Calculated properties

crystal  symmetry  method  result
K5AuP2  P63/mmc  r2SCAN+rVV10  unit-cell volume 505.9 Å³; number of formula units Z 2
PdNiGe2  No. 31  MACE-MPA-0 (machine-learned potential)  unit-cell volume 121.2 Å³; number of formula units Z 2; volume per atom 15.15 Å³
Ruddlesden–Popper K2SrTa2O7  -  DFT (r2SCAN)  unit-cell volume (24 atoms) 344.6 Å³
Y2ScNi9  No. 166  DFT (r2SCAN)  unit-cell volume (hexagonal axes, 36 atoms) 495.0 Å³; volume per atom 13.75 Å³
CuNiF6  No. 148  r2SCAN+U  unit-cell volume (hexagonal axes) 269.5 Å³; number of formula units Z 3
Li4CoF7  No. 216  r2SCAN+U  unit-cell volume (48 atoms) 559.7 Å³
Nb3Al4  I4/mmm  PET-OMAD-S (machine-learned potential)  unit-cell volume 233.3 Å³; number of formula units Z 2
Ga2PAs  No. 8  GFN1-xTB (tight binding)  unit-cell volume 556.4 Å³; number of formula units Z 6